DFT results

r2SCAN meta-GGA gives RhSrAs2 (Cmcm) an average interband ε₂ between 800 and 2500 nm of 23. r2SCAN meta-GGA predicts that KTeF5 (Pbcm) has an effective mass of electrons along the crystallographic c axis of 1.0 m_e, an effective mass of electrons along the crystallographic b axis of 1.1 m_e and an effective mass of electrons along the crystallographic a axis of 1.1 m_e. AM05 predicts that tungsten ditelluride (WTe2) (Pmn2_1) (remark: it relaxed far from the starting structure) has a net magnetization of 0.00 Bohr magnetons per atom. r2SCAN meta-GGA predicts that ZnBaOSe (P6_3mc) has a volume of 23.0 A^3/atom. r2SCAN+SOC predicts that electrons in Pt2RbSe3 (R-3m) (remark: The undoped crystal's own electrons and holes change the coefficient by 10 μV/K or more up to 10¹⁸ per cm³ at 900 K, and the second set's often at heavier doping and lower temperature too. Those values hang on the gap, and on giving electrons and holes the same relaxation time. r2SCAN usually makes a gap too narrow. HSE06 gives these bands a gap of 1.53 eV) has a (S²σ/τ)_max at room temperature of 9.0 ×10¹⁰ W/(m K² s), a (S²σ/τ)_max at T = 600 K of 24 ×10¹⁰ W/(m K² s) and a (S²σ/τ)_max at T = 900 K of 37 ×10¹⁰ W/(m K² s). r2SCAN meta-GGA gives In2TiO5 (Cmcm) an EFG tensor eigenvalue Vzz for In of 9.60 ×10²¹ V/m², an asymmetry parameter of the electric field gradient at In of 0.96, an In NQCC (absolute value) of 179 MHz, a highest In NQR frequency of 27.5 MHz, an EFG tensor eigenvalue Vzz for Ti of 3.69 ×10²¹ V/m² and an asymmetry parameter of the electric field gradient at Ti of 0.43. MACE-MPA-0 (machine-learned potential) predicts that ordered Sn0.9Si0.1 (I-4) has a B0 of 38 GPa. r2SCAN meta-GGA predicts that Al3Ni2Mg2 (C2/m) has a Ni 3d contribution to N(EF) in states per eV per Ni atom of 0.25 and an Al 3p contribution to N(EF) in states per eV per Al atom of 0.29. r2SCAN+rVV10 gives Fm-3m Cu(110) on F-43m AlAs(110), fit 2 (remark: this method failed a lab check: work of separation) an ideal work of separation (W_sep) of 1.71 J/m2. r2SCAN with HSE06 band edges predicts that P on Si's site in beta-Si3N4 (P63/m) has an E_ZPL (hole capture, initial charge -3) of 4.82 eV, a relaxation energy for hole capture in charge state -3 of 1.25 eV, a mean phonon energy ħω for hole capture at q = -3 of 72 meV, a classical activation energy for non-radiative capture of a hole by the defect with charge -3 of 2.54 eV, a photoluminescence peak energy for radiative recombination of a valence-band hole with the defect in charge state -3 of 3.57 eV and a PL FWHM (300 K, hole capture, initial charge -3) of 0.75 eV. r2SCAN+rVV10 predicts that YLiBr4 (P2/m) has a calculated energy gap of 3.38 eV. r2SCAN meta-GGA gives the neutral point defect B_i in Mo2Ta (P-3m1) (36-atom cell, Mo-rich) an energy of formation of 1.27 eV. r2SCAN+rVV10 predicts that ordered In0.75Al0.25N (P-43m) (+1% biaxial strain in the (001) plane) has an E_strain of 1.403 meV atom⁻¹ and a direction-averaged in-plane stress σip (positive for tension) of 1.627 GPa. r2SCAN meta-GGA predicts that ruarsite (RuAsS) has an average Ru vibrational frequency ωav of 225 cm-1, an average As vibrational frequency ωav of 209 cm-1 and an average S vibrational frequency ωav of 345 cm-1. r2SCAN+U predicts that cobalt chromate (CoCrO4) (I4_1md) has a real part ε1 of the complex permittivity for 633 nm light of 2.7 and an ε″(633 nm) of 3.4. r2SCAN meta-GGA predicts that Al2PtIrFe2Mn2 (P-4m2) has an EFG tensor eigenvalue Vzz for Mn of 1.84 ×10²¹ V/m², a Mn NQCC (absolute value) of 14.7 MHz, a highest Mn NQR frequency of 4.40 MHz, an EFG tensor eigenvalue Vzz for Al of -0.57 ×10²¹ V/m² and an asymmetry parameter of the electric field gradient at Al of 0.64.